Simulation summary

compound; space group; system; method; remark; result
Er6Co2Ga intermetallic; Immm, #71; -; DFT-r2SCAN; -; "mean Bader charge on erbium atoms 0.96 e; mean Bader charge on cobalt atoms -1.81 e; mean Bader charge on gallium atoms -2.14 e"
Li3CuF7 (lithium copper fluoride); Cm, #8; -; DFT-r2SCAN; -; "Bader volume averaged over Li sites 3.1 Å^3; Bader volume averaged over Cu sites 6.5 Å^3; Bader volume averaged over F sites 14.8 Å^3"
Mo5FeRh6; Immm; -; DFT-r2SCAN; -; cell volume per atom 14.3 Å³ per atom
(001) C2H7GdO8S surface; P-1, #2; H termination above H; r2SCAN+rVV10; -; "cleavage energy per unit area 32.1 meV/Å²; height of occupied surface states above the valence-band maximum (VBM) 0.12 eV; mean in-plane tensile surface stress 0.3 N/m"
Na2PbGeS4; I-42m, #121; -; PBE0; -; calculated energy band gap 3.93 eV
AgScP2O7; C2, #5; at 300 kelvin; DFT-r2SCAN; -; median group velocity vg of the heat carriers 2.6 km/s
rhombohedral SrCN2 (01-12) on hexagonal ZnO (11-20); -; -; r2SCAN+rVV10; -; "work per unit area to separate the interface into two free surfaces 0.884 J m-2; shortest distance across the interface 2.08 angstrom; interfacial dipole energy -1.07 eV"
amorphous Si69Al17Ca14 oxynitride with 25% N; -; -; r2SCAN+rVV10; a learned potential made the glass; "harmonic specific heat at 500 K 0.952 kJ/(kg K); harmonic specific heat at 600 K 1.01 kJ/(kg K)"
SiO2–Al2O3–B2O3 glass (86.4 mol% SiO2, 9.1 mol% Al2O3, 4.5 mol% B2O3); -; -; r2SCAN with HSE06's shift; a learned potential made the glass; "calculated optical band gap (Tauc) 7.191 eV; real part of the refractive index at 633 nm 1.477"
(NO)(BrOF4); Pnma; -; DFT-HSE06; -; "calculated direct gap Eg^dir 4.24 eV; calculated band gap including spin-orbit coupling 4.21 eV"
SrSc2O4; Cmcm; at 600 K; DFT-r2SCAN; -; "κL 4.3 W/m-K; isotopically pure lattice thermal conductivity 4.3 W/m-K; lattice thermal conductivity at a crystallite size of 100 nm 3.5 W/m-K; phonon thermal diffusivity 1.4 mm²/s; isochoric heat capacity Cv 3.10 MJ/(m³ K); anharmonic phonon linewidth as a percentage of phonon frequency (weighted by heat capacity) 4.5"
zinc diazide; P2_1/c, #14; -; r2SCAN+rVV10; -; "axial strain εa (%) at a volume strain of 1% 0.20; Δb/b (%) per 1% ΔV/V 0.45; Δc/c (%) per 1% ΔV/V 0.42"
orthorhombic CrB (010) on trigonal Ge2Sb2Te5 (0001); -; -; r2SCAN+rVV10; -; "shortest distance across the interface 2.45 angstrom; interfacial dipole energy -0.24 eV"
Nb2V4N3; C2; -; PET-OMat-S (machine-learned potential); -; ΔHf -0.91 eV per atom
CaY4Au5 intermetallic; P4/mmm, #123; -; DFT-r2SCAN; -; "mean Bader charge on calcium atoms 1.39 e; mean Bader charge on yttrium atoms 1.74 e; mean Bader charge on gold atoms -1.67 e"
Sr3BiO6; R-3; -; DFT-r2SCAN; -; "elastic tensor component C11 125 GPa; elastic tensor component C12 65.8 GPa; elastic tensor component C13 67.3 GPa; elastic tensor component C33 107 GPa; elastic tensor component C44 23.5 GPa; elastic tensor component C14 1.2 GPa"
PbPdBr6 (lead palladium bromide); C2/c, #15; -; r2SCAN+rVV10; -; ΔHf -0.58 eV per atom
PtCoO2 on a 6H-SiC (000-1) substrate; -; -; r2SCAN with HSE06 band edges; this method failed its lab check; "ΦBn 1.81 eV; ΦBp 1.10 eV"
Nb3As (niobium arsenide); P4_2/n, #86; -; DFT-r2SCAN; -; "ε1 at 633 nm 0.42; optical dielectric constant (imaginary part, 633 nm) 26"
Sc6ZnBi2 intermetallic; P-62m, #189; -; DFT-r2SCAN; -; "imaginary dielectric function ε2 (interband only) at 0.5 eV 19; imaginary dielectric function ε2 (interband only) at 0.75 eV 22; imaginary dielectric function ε2 (interband only) at 1 eV 23; imaginary dielectric function ε2 (interband only) at 1.25 eV 19; imaginary dielectric function ε2 (interband only) at 1.5 eV 25; imaginary dielectric function ε2 (interband only) at 2 eV 14"
Sr3TiMo2O9 (strontium titanium molybdenum oxide); C2, #5; -; r2SCAN+U; -; "pressure coefficient of the band gap dE_g/dP -10.0 meV/GPa; calculated volumetric deformation potential of the energy gap 1.81 eV; calculated hydrostatic deformation potential of the lowest direct gap (dE/d ln V) 1.42 eV; logarithmic derivative of the magnetic moment with respect to volume 0.48; bulk modulus 180 GPa"
hexagonal tungsten bronze-type aluminium trifluoride; -; Mg substitutional on Al, 4a site (0, 0, 0), most favorable growth conditions for the defect; r2SCAN with HSE06 band edges; further charges may be stable; energy of defect formation with the Fermi level at the gap centre -0.82 eV
SrCaZnP2; Cmc21; Li on Ca's site; DFT-HSE06; -; "(0/-) acceptor level above the valence band 0.02 eV; (0/-) acceptor level below the conduction band 0.98 eV"
Sr2ScPt3Ge4 (strontium scandium platinum germanide); P-4m2, #115; -; DFT-r2SCAN; -; "imaginary dielectric function ε2 (interband only) at 3 eV 8.2; imaginary dielectric function ε2 (interband only) at 5 eV 6.5"